DFT results

crystal; space group; functional; result
Co3Cu4Pt; P3m1; EAM (force field); "volume of the conventional unit cell 94.28 Å³; number of atoms in the cell 8; volume per atom 11.78 Å³"
rhombohedral Be3Hg2S5; R3m, no. 160; PBEsol; "volume of the conventional unit cell (hexagonal axes) 541.6 Å³; number of formula units Z 3"
trigonal Co3N5W; P3m1, no. 156; r²SCAN; volume of the conventional unit cell (27 atoms) 272.4 Å³
monoclinic LiRbSn2; C2/c, no. 15; r2SCAN+rVV10; "volume of the conventional unit cell 1068 Å³; number of formula units Z 8"
hexagonal InMo3S3; P6_3/m, no. 176; r²SCAN; "volume of the conventional unit cell (Z = 2) 291.6 Å³; volume per atom 20.83 Å³"
rhombohedral ClSbSr2; R-3m, no. 166; BEEF-vdW; "volume of the conventional unit cell (hexagonal axes) 436.7 Å³; number of formula units Z 3"
tetragonal Cl2FNbO; P-42_1m, no. 113; r2SCAN+rVV10; "volume of the conventional unit cell 437.6 Å³; number of formula units Z 4; volume per atom 21.88 Å³"
orthorhombic BrCr2ITe2; Pmm2, no. 25; r2SCAN+rVV10; "volume of the conventional unit cell 169.4 Å³; number of formula units Z 1"
trigonal AgCo2; P-3m1, no. 164; r²SCAN; "volume of the conventional unit cell 78.25 Å³; number of formula units Z 2; volume per atom 13.04 Å³"
orthorhombic scandium oxide fluoride (ScOF); Pbca, no. 61; r²SCAN; volume of the conventional unit cell (Z = 16) 537.1 Å³
trigonal CsMo2O8V; P-3m1, no. 164; PW91; volume of the conventional unit cell (Z = 1) 235.7 Å³
hexagonal AgCo; P-6m2, no. 187; PBEsol; "volume of the conventional unit cell 27.53 Å³; number of formula units Z 1; volume per atom 13.76 Å³"
cubic Rh3Th; Pm-3m, no. 221; r2SCANh; "volume of the conventional unit cell (4 atoms) 68.52 Å³; volume per atom 17.13 Å³"
D024 HfPd3; -; rVV10; "volume of the conventional unit cell (16 atoms) 264.0 Å³; volume per atom 16.50 Å³"
Cd4Te2SSe; Cm; PET-MAD-S 1.6 (machine-learned potential); "volume of the conventional unit cell (16 atoms) 495.6 Å³; volume per atom 30.98 Å³"
tetragonal Al2N4ScY; P4/mmm, no. 123; vdW-DF3-opt1; "volume of the conventional unit cell 88.34 Å³; number of atoms in the cell 8"